Pd2InAl in P4/mmm, no. 123 by DFT (r2SCAN) => magnetic moment 0.00 μB/formula unit
Mn2Ru4SbAs in P4/mmm, no. 123 by SCAN (remark: another spin order may be lower) => net magnetisation 8.02 μB per formula unit